Simulation summary

PET-OMat-S (machine-learned potential) gives Ni3Pt4W (#139) a lowest Γ-point phonon frequency excluding acoustic modes (imaginary reported as negative) of 79.93 cm^-1.
r²SCAN gives AgYSrSeS2 (#63) a Vzz at the Y nucleus of 4.28 ×10²¹ V/m², an EFG asymmetry (Y) of 0.39, a Vzz at the Se nucleus of -7.05 ×10²¹ V/m², an EFG asymmetry (Se) of 0.48, a Vzz at the S nucleus of 4.81 ×10²¹ V/m² and an EFG asymmetry (S) of 0.25.
r²SCAN gives Gd2Co3Ga9 (Cmcm) a closest Co–Ga contact distance of 2.49 Å and a closest Gd–Ga contact distance of 2.96 Å.
r²SCAN predicts that ScSn2 (I41/amd) has a volume per atom of 24 Å^3/atom.
r²SCAN gives Dy3Si2O6Cl5 (C2/m) (remark: has imaginary modes) an electronic contribution to the dielectric constant of 3.03, a refractive index (RI) of 1.74, a birefringence of 0.052, a normal-incidence reflectivity from ε∞ of 0.073, an αe of 29.8 Å³ per formula unit and an ωLO,max of 1160 cm^-1.
r²SCAN predicts that AlGaPtRh (#99) has a plasma energy of 6.15 eV, a root-mean-square Fermi velocity of 7.28 ×10⁵ m/s, a ρλ of 10.3 ×10⁻¹⁶ Ω m², a minimum plasma frequency of 3.96 eV, a largest principal value of ωp of 6.99 eV and a figure of merit ρλ along the optimal transport axis of 7.86 ×10⁻¹⁶ Ω m².
r2SCAN+rVV10 with HSE06 band edges gives Li on Sr's site in SrLaSbTe (R3m) (in the growth that favours it most) an E_f(q = 0, EF = E_VBM) of 1.29 eV and an E_f(q = -1, EF = E_VBM) of 1.32 eV.
r2SCAN+rVV10 predicts that La6As3P2Se (#12) has a lightness in the CIE L*a*b* color space of 62, an a* (CIELAB colour) of 2, a colour coordinate b* of 0.00 and a C* value in CIELAB color space of 2.